DFT results

[DFT (r2SCAN)] ZrAl2Ga (P4/mmm): ab-plane ρ × λ = 9.600 10⁻¹⁶ Ω m², c-axis resistivity–mean free path product = 9.226 10⁻¹⁶ Ω m²
[AM05+SOC] Sr₂MnReO₆ (Fm3̄m, no. 225), at 16 GPa (remark: doubtful): calculated band gap = 0.00 eV
[r2SCAN + spin-orbit coupling] CaZnGe (P6̄m2, no. 187) (remark: The undoped crystal's own electrons and holes change the coefficient by 10 μV/K or more up to 10²¹ per cm³ at 300 K, up to 10²¹ at 600 K and up to 10²¹ at 900 K, and the second set's often at heavier doping and lower temperature too. Those values, of which some even have their sign reversed, hang on the overlap, and on giving electrons and holes the same relaxation time. r2SCAN can close a real gap. HSE06 gives these bands no gap): intrinsic conductivity normalised by the relaxation time τ at room temperature = 97 ×10¹⁸ per Ω m s, intrinsic conductivity normalised by the relaxation time τ at 600 K = 97 ×10¹⁸ per Ω m s, intrinsic conductivity normalised by the relaxation time τ at 900 K = 100 ×10¹⁸ per Ω m s
[r2SCAN + spin-orbit coupling] Li₄As₂O₇ (lithium diarsenate) (P1̄, no. 2), negative charge carriers (e⁻): Seebeck coefficient (1e+18 cm⁻³ doping, 300 K) = -431 μV/K, Seebeck coefficient (1e+19 cm⁻³ doping, 300 K) = -238 μV/K, Seebeck coefficient (1e+20 cm⁻³ doping, 300 K) = -83 μV/K